With r²SCAN, we obtain for AlCrO3 (space group R3c) a volume of the unit cell (hexagonal axes, Z = 6) of 273.3 Å³. With r²SCAN, we obtain for Y5Si2Se2 (space group Cmce) a volume of the unit cell of 845.3 Å³, a number of formula units Z of 4 and a volume per atom of 23.48 Å³. Calculations on Na2RaSnSe4 (space group I-42m) with r²SCAN yield a volume of the unit cell (16 atoms) of 497.2 Å³. With PBEsol, we obtain for V2Pt3Pd (space group Cmmm) a volume of the unit cell of 169.3 Å³ and a number of atoms in the cell of 12. With r²SCAN, we obtain for BaFeCo8Si4 (space group I4/mcm) a volume of the unit cell of 721.8 Å³ and a number of formula units Z of 4. With r²SCAN, we obtain for Tl3Pb4 (space group I4/mmm) a volume of the unit cell of 432.9 Å³ and a number of formula units Z of 2. Calculations on AlIBr4 (space group C2) with rev-vdW-DF2 yield a volume of the unit cell of 425.9 Å³ and a number of atoms in the cell of 12. With r2SCANh, we obtain for RbLiMoO4 (space group Cc) a volume of the unit cell of 513.0 Å³ and a number of atoms in the cell of 28. With LDA, we obtain for ordered SrBr1.5Cl0.5 (space group P-4m2) a volume of the unit cell (6 atoms) of 179.2 Å³. Calculations on La2PdAg2Bi4 (space group P21/m) with r2SCAN+rVV10 yield a volume of the unit cell of 1900 Å³, a number of formula units Z of 8 and a volume per atom of 26.39 Å³. Calculations on CuGa3P2S2 (space group P-4m2) with HSE06 yield a volume of the unit cell (Z = 1) of 157.6 Å³. With r2SCAN+rVV10, we obtain for Si2CO2 (space group I41/amd) a volume of the unit cell of 219.4 Å³ and a number of formula units Z of 4. Calculations on Fe2Co6PdPtNi6 (space group I-42m) with PET-OMat-S (machine-learned potential) yield a volume of the unit cell of 369.7 Å³, a number of formula units Z of 2 and a volume per atom of 11.55 Å³. Calculations on Ca2IrRhZn4 (space group Amm2) with r²SCAN yield a volume of the unit cell of 302.0 Å³ and a number of formula units Z of 2. Calculations on Ni2NbO5 (space group P1) with r2SCAN+U yield a volume of the unit cell (Z = 2) of 164.5 Å³. With PBEsol, we obtain for TaSi (space group Immm) a volume of the unit cell (8 atoms) of 129.0 Å³.